Crystal  Symmetry  Functional  Result
rhombohedral Ga4RhRu2Sc  #166  r²SCAN  unscreened intraband plasma energy 4.61 eV; minimum unscreened ħω_p over polarizations 2.60 eV; lowest bulk plasmon energy 18.68 eV; solar energy absorption of an opaque layer 45 %; luminous transmittance T_lum for a 10 nm thin film 22 %; energy width ΔE of the hyperbolic window 0.00 eV
CaIn2Ga4  Cmcm  r²SCAN  unscreened intraband plasma energy 4.82 eV; minimum unscreened ħω_p over polarizations 2.41 eV; lowest bulk plasmon energy 12.57 eV; plasmonic quality factor −ε_1/ε_2 at 633 nm 0.12; solar energy absorption of an opaque layer 34 %; luminous transmittance T_lum for a 10 nm thin film 12 %
rhombohedral Ga2In2Zn  #166  r²SCAN  unscreened intraband plasma energy 9.84 eV; lowest bulk plasmon energy 12.15 eV; plasmonic quality factor −ε_1/ε_2 at 633 nm 2.7; solar energy absorption of an opaque layer 9 %; luminous transmittance T_lum for a 10 nm thin film 12 %; energy width ΔE of the hyperbolic window 0.00 eV
YbGaGe  P63/mmc  r²SCAN  unscreened intraband plasma energy 2.49 eV; minimum unscreened ħω_p over polarizations 2.22 eV; lowest bulk plasmon energy 14.01 eV; solar energy absorption of an opaque layer 49 %; luminous transmittance T_lum for a 10 nm thin film 24 %; energy width ΔE of the hyperbolic window 0.00 eV
Ca3Ag4Ga4  Immm  r²SCAN  unscreened intraband plasma energy 5.20 eV; minimum unscreened ħω_p over polarizations 4.51 eV; lowest bulk plasmon energy 11.37 eV; plasmonic quality factor −ε_1/ε_2 at 633 nm 1.1; solar energy absorption of an opaque layer 29 %; luminous transmittance T_lum for a 10 nm thin film 42 %
hexagonal RuTiAs  #189  r²SCAN  unscreened intraband plasma energy 2.55 eV; minimum unscreened ħω_p over polarizations 1.79 eV; lowest bulk plasmon energy 21.43 eV; solar energy absorption of an opaque layer 45 %; luminous transmittance T_lum for a 10 nm thin film 16 %; energy width ΔE of the hyperbolic window 0.00 eV
hexagonal GaSc4GeN2  #187  r²SCAN  unscreened intraband plasma energy 3.95 eV; minimum unscreened ħω_p over polarizations 1.28 eV; lowest bulk plasmon energy 13.81 eV; plasmonic quality factor −ε_1/ε_2 at 633 nm 0.07; solar energy absorption of an opaque layer 45 %
orthorhombic CuY2Si3  #44  r²SCAN  unscreened intraband plasma energy 3.86 eV; minimum unscreened ħω_p over polarizations 3.26 eV; lowest bulk plasmon energy 15.26 eV; solar energy absorption of an opaque layer 47 %; luminous transmittance T_lum for a 10 nm thin film 26 %; energy width ΔE of the hyperbolic window 0.00 eV
orthorhombic NiBaSi  #64  r²SCAN  unscreened intraband plasma energy 2.98 eV; minimum unscreened ħω_p over polarizations 1.76 eV; lowest bulk plasmon energy 11.03 eV; plasmonic quality factor −ε_1/ε_2 at 633 nm 0.10; solar energy absorption of an opaque layer 53 %; luminous transmittance T_lum for a 10 nm thin film 45 %
orthorhombic NiTa2B2  #71  r²SCAN  unscreened intraband plasma energy 4.59 eV; minimum unscreened ħω_p over polarizations 3.82 eV; lowest bulk plasmon energy 22.60 eV; solar energy absorption of an opaque layer 45 %; luminous transmittance T_lum for a 10 nm thin film 28 %; energy width ΔE of the hyperbolic window 0.00 eV
cubic Zn4WTa  #216  r²SCAN  unscreened intraband plasma energy 3.62 eV; lowest bulk plasmon energy 17.37 eV; solar energy absorption of an opaque layer 47 %; luminous transmittance T_lum for a 10 nm thin film 23 %; interband ε_2 averaged over 800–2500 nm 29
tetragonal NiFeZrSc  #99  r²SCAN  unscreened intraband plasma energy 4.78 eV; minimum unscreened ħω_p over polarizations 4.43 eV; lowest bulk plasmon energy 13.82 eV; plasmonic quality factor −ε_1/ε_2 at 633 nm 0.01; solar energy absorption of an opaque layer 43 %; luminous transmittance T_lum for a 10 nm thin film 28 %
monoclinic Cu3Pd2Sc  #15  r²SCAN  unscreened intraband plasma energy 4.19 eV; minimum unscreened ħω_p over polarizations 3.49 eV; lowest bulk plasmon energy 9.36 eV; plasmonic quality factor −ε_1/ε_2 at 633 nm 0.01; solar energy absorption of an opaque layer 40 %; luminous transmittance T_lum for a 10 nm thin film 26 %
hexagonal Ni12Nd2P7  #174  r²SCAN  unscreened intraband plasma energy 2.02 eV; minimum unscreened ħω_p over polarizations 1.33 eV; lowest bulk plasmon energy 18.63 eV; plasmonic quality factor −ε_1/ε_2 at 633 nm 0.03; solar energy absorption of an opaque layer 45 %; luminous transmittance T_lum for a 10 nm thin film 33 %
SnNb2C MAX phase  -  r²SCAN  unscreened intraband plasma energy 5.50 eV; minimum unscreened ħω_p over polarizations 4.25 eV; lowest bulk plasmon energy 18.49 eV; plasmonic quality factor −ε_1/ε_2 at 633 nm 0.18; solar energy absorption of an opaque layer 40 %; luminous transmittance T_lum for a 10 nm thin film 31 %
V2Ru3Rh3  Pmmm  r²SCAN  unscreened intraband plasma energy 6.03 eV; minimum unscreened ħω_p over polarizations 5.34 eV; lowest bulk plasmon energy 9.73 eV; plasmonic quality factor −ε_1/ε_2 at 633 nm 0.11; solar energy absorption of an opaque layer 27 %; luminous transmittance T_lum for a 10 nm thin film 6 %